Q: What does HSE06+BSE give for Li2MgCl4 in Cmmm?
A: The binding energy of the lowest zero-momentum exciton is 0.682 eV, the lowest optically allowed excitonic transition energy is 6.618 eV and the n(589 nm) with excitonic effects is 1.838.

Q: What does HSE06+BSE give for AlBiO3 in R-3?
A: The binding energy of the lowest zero-momentum exciton is 0.649 eV, the lowest optically allowed excitonic transition energy is 3.812 eV and the n(589 nm) with excitonic effects is 2.215.

Q: What does HSE06+BSE give for potassium lanthanum fluoride in P4/mmm (same cell size and shape as RbLaF4) (remark: doubtful)?
A: The binding energy of the lowest zero-momentum exciton is 2.379 eV, the lowest optically allowed excitonic transition energy is 6.423 eV and the n(589 nm) with excitonic effects is 1.566.

Task: estimate the HSE06+BSE result for gallium niobate in F-43m.
Answer: binding energy of the lowest zero-momentum exciton 2.559 eV, lowest optically allowed excitonic transition energy 4.260 eV and n(589 nm) with excitonic effects 1.678

Task: estimate the G0W0+BSE result for C4H11NO2Se in Pmn21 (same cell size and shape as C4H11NO2S).
Answer: binding energy of the lowest zero-momentum exciton 1.650 eV, lowest optically allowed excitonic transition energy 6.043 eV and n(589 nm) with excitonic effects 1.638

Q: What does HSE06+BSE give for anatase hafnium dioxide in I41/amd (uniaxial strain ε = +1% along [001])?
A: The binding energy of the lowest zero-momentum exciton is 0.580 eV, the lowest optically allowed excitonic transition energy is 5.825 eV and the n(589 nm) with excitonic effects is 2.071.
Experimentally, unstrained HfO2 (phase not stated) has a refractive index of 1.95 (infrared).

Q: What does HSE06+BSE give for CsScS2O8 in P-3m1?
A: The binding energy of the lowest zero-momentum exciton is 1.458 eV, the lowest optically allowed excitonic transition energy is 5.133 eV and the n(589 nm) with excitonic effects is 1.666.
Measurements on CsScS2O8 (trigonal, anhydrous alum type, P321) find a refractive index of 1.563 (single crystal, at 589 nm, along c).

Task: estimate the HSE06+BSE result for C10H24N2O4 in C2/m.
Answer: binding energy of the lowest zero-momentum exciton 3.546 eV

Q: What does HSE06+BSE give for AsAuO4 in I-4?
A: The binding energy of the lowest zero-momentum exciton is 1.810 eV and the lowest optically allowed excitonic transition energy is 2.213 eV.

Task: estimate the HSE06+BSE result for Cl3Si in R-3 (+0.75% shear deformation between [1-100] and [11-20]).
Answer: binding energy of the lowest zero-momentum exciton 2.075 eV, lowest optically allowed excitonic transition energy 4.446 eV and n(589 nm) with excitonic effects 1.755

Task: estimate the HSE06+BSE result for bromine chloride in Cmcm (-0.5% (100) biaxial strain).
Answer: binding energy of the lowest zero-momentum exciton 1.632 eV and lowest optically allowed excitonic transition energy 2.693 eV

Q: What does HSE06+BSE give for Mg4O16S3Te in P-43m?
A: The binding energy of the lowest zero-momentum exciton is 3.724 eV and the lowest optically allowed excitonic transition energy is 3.090 eV.

Q: What does HSE06+BSE give for bromellite (beryllia) (uniaxial strain ε = +2.4% along [1-100])?
A: The binding energy of the lowest zero-momentum exciton is 0.650 eV, the lowest optically allowed excitonic transition energy is 8.672 eV and the n(589 nm) with excitonic effects is 1.794.
Experiment gives unstrained BeO (P63mc) a refractive index of 1.718 (powder, fired at 1700 C). Experiment gives unstrained BeO (wurtzite, P63mc) an exciton binding energy of 175 meV.

Task: estimate the HSE06+BSE result for AlB2BaGaO7 in R3.
Answer: binding energy of the lowest zero-momentum exciton 1.355 eV, lowest optically allowed excitonic transition energy 4.803 eV and n(589 nm) with excitonic effects 1.669

Task: estimate the HSE06+BSE result for Li2BaTiO4 in I-42m.
Answer: binding energy of the lowest zero-momentum exciton 1.562 eV, lowest optically allowed excitonic transition energy 5.021 eV and n(589 nm) with excitonic effects 1.977

Q: What does G0W0+BSE give for BiC2O3 in C2/m (-2.4% (100) biaxial strain)?
A: The binding energy of the lowest zero-momentum exciton is 1.511 eV and the n(589 nm) with excitonic effects is 2.183.